Simulation summary

PbInSeI (P6_3mc, #186) by r²SCAN with spin-orbit coupling → Rashba coefficient of the conduction edge in r2SCAN 0.56 eV Å, share of the conduction edge's spins on one axis in r2SCAN 74 %, overall share of the conduction edge's spins on one axis in r2SCAN 50 %, valley splitting of the valence edge in r2SCAN 0.000 meV
Cs3TaTe4 (I-43m) by r²SCAN+rVV10 → formation energy -0.98 eV/atom
Rb2CuAgC4 (I4/mmm, #139) by DFT-r2SCAN → density 3.14 g/cm³, energy above competing phases 316 meV/atom, cohesive energy 4.56 eV/atom
SnAu5 (F-43m, #216) by DFT-PBEsol → density of states within about 0.2 eV of the Fermi level 0.572 states/eV per atom
BiAsO4 (I4_1/a, #88) by PBEsol, with polar phonons by Feynman's polaron → mass of the electrons' large polaron 0.851 mₑ, mass of the holes' large polaron 1.869 mₑ
CoSbTe (P2_1/c, #14) by DFT-r2SCAN → formation energy -0.18 eV/atom
rock-salt SrO by DFT-PBEsol → shear modulus (Hill average) 59.95 GPa, Young's modulus (Hill average) 148.3 GPa, elastic constant C11 185.5 GPa, elastic constant C12 48.13 GPa, elastic constant C44 54.74 GPa, Poisson's ratio (Hill average) 0.237 [observed: shear modulus = 59 GPa (cubic, 293 K, polycrystal average from single-crystal data), Young's modulus = 143 GPa (cubic, polycrystal, 293 K, isotropic average from single-crystal data), C11 = 160.1 GPa (rock salt, single crystal), C12 = 47 GPa, C44 = 59 GPa (rock salt, single crystal), Poisson's ratio = 0.21 (cubic, 293 K, polycrystal average from single-crystal data)]
Na2Ca5O5 (I4/mmm, #139) by DFT-r2SCAN → magnetic moment 0.00 μB/atom
stannite-type Cu2HgSnSe4 by DFT-r2SCAN → bulk modulus 60 GPa
In2PSb (P3m1, #156), (11-20) surface plane, d_slab = 4.4 Å by DFT-PBE → surface ionization energy 5.21 eV
tetragonal TlInSe2 (I4/mcm) by r²SCAN+rVV10 (remark: without LO-TO splitting) → highest zone-center phonon 235 cm-1
threefold-coordinated oxygen vacancy adjacent to Sn and Sr in 3 nm HfO2 on 3 nm SiO2 by r²SCAN (Freysoldt) → binding energy 2.80 eV, memory window 4.46 V, log10 of the retention time in s 7.05, log10 of the erase time in s -0.426
YAgCr2O8 (I-4, #82) by DFT-r2SCAN → density 4.94 g/cm³, energy above competing phases 7 meV/atom, cohesive energy 5.16 eV/atom
GaBAs2 (P-4m2, #115), uniaxially strained by -3.6% along [110] by PET-MAD-S 1.6 (machine-learned potential) → energy relative to the unstrained cell 9.240 meV/atom, uniaxial stress, positive in tension -4.387 GPa
rutile GeO2 (P4_2/mnm, #136), P = 12 GPa by PET-OMAD-S (machine-learned potential) → elastic constant C44 161.1 GPa, Poisson's ratio (Hill average) 0.362 [observed: GeO2 (rutile structure, P42/mnm) at ambient pressure: C44 = 161.5 GPa (298 K); GeO2 (tetragonal, P42/mnm) at ambient pressure: Poisson's ratio = 0.26]
RhF7 (Fmm2, #42) by DFT-r2SCAN → density 3.35 g/cm³, energy above competing phases 192 meV/atom, cohesive energy 2.51 eV/atom
AlBNP (P3m1), -1% uniaxial strain along [1-100] by DFT-PBEsol → volume 11.4 Å³/atom
CaHF (F-43m, #216) by DFT-HSE06 → calculated least direct gap 6.61 eV
Ru2Co2CuAl3 (P2/m, #10), +3% biaxial strain parallel to (001) by SevenNet-0 (machine-learned potential) → energy relative to the unstrained cell 14.34 meV/atom, mean in-plane stress, positive in tension 6.114 GPa
Ba2FeRhO6 (R-3m, #166) by r²SCAN+U → density 6.49 g/cm³, states at Fermi level 0.20 per eV per atom
Sn2Zn2Se3Te (P4/mmm, #123) by DFT-PBEsol → volume 23.5 Å³/atom
WSBr4 (I4, #79) by optB86b-vdW → formation energy -0.47 eV/atom
Li2TiHg3 (P4/mmm, #123) by DFT-r2SCAN → volume 17.8 Å³/atom
TlAgSe (Pnma, #62) by DFT-HSE06 → calculated band gap 1.07 eV
TiMoN (P3m1, #156) by DFT-r2SCAN → resistivity at 300 K 19.6 μΩ cm
Pb2MgS3 (P-3m1) by PET-OMAD-S (machine-learned potential) → volume 22.8 Å³/atom
RaRh2Si2 (I4/mmm) by DFT-PBE → volume 21.8 Å³/atom
Mg3Co8Ni12B6 (Fm-3m, #225) by DFT-PBEsol (remark: the magnetic order is undecided) → largest atomic moment 0.81 μB, magnetisation 0.32 T, size of the spin polarisation at Fermi level 45 %, lead of parallel spins over the best other order 3 meV per magnetic atom
Na4Mo3S8 (R3m) by DFT (LDA) → volume 17.4 Å³/atom
TiV2Ni4Pt3 (C2/m, #12) by DFT-r2SCAN → density 12.47 g/cm³, cohesive energy 5.45 eV/atom, states at Fermi level 0.63 per eV per atom
elpasolite Rb2NaYF6 (Fm-3m) by DFT-r2SCAN → magnetic moment 0.00 μB/atom
L12 Pt3Sn, P = 3 GPa by PET-OMAD-S (machine-learned potential) (remark: without LO-TO splitting) → highest zone-center phonon 178 cm-1